DFT results

monoclinic Ta2PdSe2S4 (C2/m, monoclinic), evaluated at temperature T = 300 K by r2SCAN+rVV10 -> phonon frequency below which 50% of the heat is carried for a grain size of 100 nm 62 cm-1, phonon frequency below which 90% of the heat is carried for a grain size of 100 nm 154 cm-1
tetragonal ordered PtSe0.5S0.5 (P-4m2, tetragonal), evaluated at temperature T = 600 K by DFT (r2SCAN) -> phonon frequency below which 50% of the heat is carried for a grain size of 100 nm 64 cm-1, phonon frequency below which 90% of the heat is carried for a grain size of 100 nm 118 cm-1
Y3In3TiS8 (R-3m), at 300 K by r2SCAN+rVV10 -> phonon frequency below which 50% of the heat is carried for a grain size of 100 nm 113 cm-1, phonon frequency below which 90% of the heat is carried for a grain size of 100 nm 240 cm-1
BaSrMg2Si2 (P4mm), at 600 K by DFT (r2SCAN) -> phonon frequency below which 50% of the heat is carried for a grain size of 100 nm 53 cm-1, phonon frequency below which 90% of the heat is carried for a grain size of 100 nm 179 cm-1
BiGeTe3 (P-31m), at 600 K by r2SCAN+rVV10 -> phonon frequency below which 50% of the heat is carried for a grain size of 100 nm 29 cm-1, phonon frequency below which 90% of the heat is carried for a grain size of 100 nm 59 cm-1
monoclinic YSnF7 (P21/c, monoclinic), evaluated at temperature T = 300 K by DFT (r2SCAN) -> phonon frequency below which 50% of the heat is carried for a grain size of 100 nm 50 cm-1, phonon frequency below which 90% of the heat is carried for a grain size of 100 nm 202 cm-1
monoclinic Ba2CaAl2As4 (C2/m, monoclinic), evaluated at temperature T = 600 K by r2SCAN+rVV10 -> phonon frequency below which 50% of the heat is carried for a grain size of 100 nm 55 cm-1, phonon frequency below which 90% of the heat is carried for a grain size of 100 nm 139 cm-1
hexagonal RbAgTe (P63/mmc, hexagonal), evaluated at temperature T = 300 K by r2SCAN+rVV10 -> phonon frequency below which 50% of the heat is carried for a grain size of 100 nm 40 cm-1, phonon frequency below which 90% of the heat is carried for a grain size of 100 nm 73 cm-1
monoclinic NaCa2IO6 (P21/c, monoclinic), evaluated at temperature T = 300 K by DFT (r2SCAN) -> phonon frequency below which 50% of the heat is carried for a grain size of 100 nm 69 cm-1, phonon frequency below which 90% of the heat is carried for a grain size of 100 nm 226 cm-1
triclinic AgAlSi3O8 (P-1, triclinic), evaluated at temperature T = 300 K by DFT (r2SCAN) -> phonon frequency below which 50% of the heat is carried for a grain size of 100 nm 205 cm-1, phonon frequency below which 90% of the heat is carried for a grain size of 100 nm 577 cm-1
Bi2O3 (P21/c), at 300 K by DFT (r2SCAN) -> phonon frequency below which 50% of the heat is carried for a grain size of 100 nm 29 cm-1, phonon frequency below which 90% of the heat is carried for a grain size of 100 nm 262 cm-1
orthorhombic MnScAlS4 (Imma, orthorhombic), evaluated at temperature T = 300 K by DFT (r2SCAN) -> phonon frequency below which 50% of the heat is carried for a grain size of 100 nm 68 cm-1, phonon frequency below which 90% of the heat is carried for a grain size of 100 nm 233 cm-1